Calculations on KLuS2 (potassium lutetium sulfide) (R-3m) with LDA yield a conventional cell volume (hexagonal axes, Z = 3) of 275.4 Å³.

With N12, we obtain for BaIrAlO6 (P-31m) a unit cell volume (18 atoms) of 254.0 Å³.

Calculations on CaSb2TiO6 (R3) with r²SCAN yield a unit cell volume (hexagonal axes) of 457.3 Å³ and a number of atoms in the cell of 30.

Calculations on Hg6ZnS2Se5 (R3m) with r²SCAN yield a volume of the unit cell (hexagonal axes, 42 atoms) of 1156 Å³ and a volume per atom of 27.51 Å³.